Computed values

Stillinger-Weber (force field) gives Hg5SSe2Te2 (R3m) a lowest optical phonon at the zone centre (negative if imaginary) of 23.59 cm⁻¹.
hybrid DFT (HSE06) predicts that Gd3Ga5O12 garnet has a formation energy of -2.62 eV per atom.
DFT (r2SCAN) predicts that SrLaPd2As2 (P-3m1) has a bulk modulus of 82 GPa.
DFT (r2SCAN) predicts that ordered In0.25Al0.75As (P-43m) has a vibrational free energy (50 K) of 39 meV/atom, a vibrational free energy (100 K) of 36 meV/atom, a vibrational free energy (200 K) of 20 meV/atom, a vibrational free energy (298 K) of -6 meV/atom, a vibrational free energy (600 K) of -126 meV/atom and a vibrational free energy (1000 K) of -344 meV/atom.
r2SCAN+rVV10 predicts that As3Se4 (R-3m) (remark: has imaginary modes) has a most imaginary phonon frequency of -98 cm-1 and a highest phonon frequency of 212 cm-1.
AM05 gives a neutral Zn-on-In antisite in ZrRhZnIn (F-43m) (32-atom cell, from the pure elements) (remark: doubtful: it includes the strain energy of another functional's geometry) a formation energy of 0.37 eV.
r2SCAN with spin–orbit coupling gives AuTe2I (Pmma) (remark: The undoped crystal's own electrons and holes change the coefficient by 10 μV/K or more up to 10²⁰ per cm³ at 300 K, up to 10²⁰ at 600 K and up to 10²⁰ at 900 K, and the second set's often at heavier doping and lower temperature too. Those values hang on the overlap, and on giving electrons and holes the same relaxation time. r2SCAN can close a real gap. HSE06 gives these bands no gap) a undoped Seebeck coefficient with scattering by density of states (300 K) of 39 μV/K, a undoped Seebeck coefficient with scattering by density of states (600 K) of 49 μV/K and a undoped Seebeck coefficient with scattering by density of states (900 K) of 46 μV/K.
DFT (r2SCAN) gives Ag2CoV2S6 (C2/m) an electron density of states mass of 5.1 m_e, an effective density of conduction states at 300 K of 2.9e+20 per cm³, a distance to the next conduction band of its spin of 0.01 eV, a distance to the conduction bottom of the other spin of 0.52 eV, a hole mass of 5.6 m_e and a hole density of states mass of 5.7 m_e.